YAu3Al in P21/m by r²SCAN => energy above hull 24 meV/atom, cohesive energy 4.31 eV/atom, states at Fermi level 0.34 per eV per atom, unenhanced Sommerfeld coefficient 4.00 mJ/(mol K²), density 12.12 g/cm³, formation energy with spin-orbit coupling -0.744 eV/atom
LaYInGa in #99 by r²SCAN => energy above hull 80 meV/atom, cohesive energy 3.95 eV/atom, states at Fermi level 0.59 per eV per atom, unenhanced Sommerfeld coefficient 5.56 mJ/(mol K²), density 6.42 g/cm³
Ta₄BTe₅ in #12 by r²SCAN => energy above hull 41 meV/atom, cohesive energy 5.41 eV/atom, states at Fermi level 0.27 per eV per atom, unenhanced Sommerfeld coefficient 6.3 mJ/(mol K²), density 9.86 g/cm³, formation energy with spin-orbit coupling -0.471 eV/atom
CrRu₂MoN₄ in #164 by PBEsol+DMFT => electronic heat capacity coefficient γ 27.376 mJ/(mol K²)
RuPt₃ in #47 by PBEsol+DMFT => electronic heat capacity coefficient γ 14.880 mJ/(mol K²)
Hf₂SnB in #166 by r²SCAN => energy above hull 110 meV/atom, cohesive energy 6.14 eV/atom, states at Fermi level 0.24 per eV per atom, unenhanced Sommerfeld coefficient 2.24 mJ/(mol K²), density 10.8 g/cm³, formation energy with spin-orbit coupling -0.602 eV/atom
Ni₂GeS₄ in #121 by PBEsol+DMFT => electronic heat capacity coefficient γ 18.851 mJ/(mol K²)
CsCoPuSe3 in Cmcm by r2SCAN+rVV10 => energy above hull 0.0 meV/atom, cohesive energy 4.27 eV/atom, states at Fermi level 0.13 per eV per atom, unenhanced Sommerfeld coefficient 1.86 mJ/(mol K²), density 6.27 g/cm³, formation energy with spin-orbit coupling -1.334 eV/atom